DFT results

r²SCAN run on HoInIr [#189] finished: ε2 at 3 eV excluding the intraband (Drude) term = 17, ε2 at 5 eV excluding the intraband (Drude) term = 8.2
r²SCAN run on TiW2 [#139] finished: ε2 at 0.5 eV excluding the intraband (Drude) term = 40, ε2 at 0.75 eV excluding the intraband (Drude) term = 32, ε2 at 1 eV excluding the intraband (Drude) term = 26, ε2 at 1.25 eV excluding the intraband (Drude) term = 24, ε2 at 1.5 eV excluding the intraband (Drude) term = 29, ε2 at 2 eV excluding the intraband (Drude) term = 25
r²SCAN run on CoNi2Pd [#160] finished: ε2 at 0.5 eV excluding the intraband (Drude) term = 94, ε2 at 0.75 eV excluding the intraband (Drude) term = 53, ε2 at 1 eV excluding the intraband (Drude) term = 51, ε2 at 1.25 eV excluding the intraband (Drude) term = 40, ε2 at 1.5 eV excluding the intraband (Drude) term = 35, ε2 at 2 eV excluding the intraband (Drude) term = 23
r²SCAN run on BCuPt3 [#166] finished: ε2 at 0.5 eV excluding the intraband (Drude) term = 54, ε2 at 0.75 eV excluding the intraband (Drude) term = 53, ε2 at 1 eV excluding the intraband (Drude) term = 34, ε2 at 1.25 eV excluding the intraband (Drude) term = 30, ε2 at 1.5 eV excluding the intraband (Drude) term = 29, ε2 at 2 eV excluding the intraband (Drude) term = 16
r²SCAN run on C2HfTa [#166] finished: ε2 at 3 eV excluding the intraband (Drude) term = 8.3, ε2 at 5 eV excluding the intraband (Drude) term = 11
r²SCAN run on Mn2TiW [#225] finished: ε2 at 0.5 eV excluding the intraband (Drude) term = 36, ε2 at 0.75 eV excluding the intraband (Drude) term = 14, ε2 at 1 eV excluding the intraband (Drude) term = 13, ε2 at 1.25 eV excluding the intraband (Drude) term = 24, ε2 at 1.5 eV excluding the intraband (Drude) term = 35, ε2 at 2 eV excluding the intraband (Drude) term = 54
r²SCAN run on AlCu4Mn [#65] finished: ε2 at 0.5 eV excluding the intraband (Drude) term = 31, ε2 at 0.75 eV excluding the intraband (Drude) term = 20, ε2 at 1 eV excluding the intraband (Drude) term = 16, ε2 at 1.25 eV excluding the intraband (Drude) term = 14, ε2 at 1.5 eV excluding the intraband (Drude) term = 14, ε2 at 2 eV excluding the intraband (Drude) term = 13
r2SCAN+rVV10 run on AsLa4S3 [#221] finished: ε2 at 3 eV excluding the intraband (Drude) term = 3.2, ε2 at 5 eV excluding the intraband (Drude) term = 5.0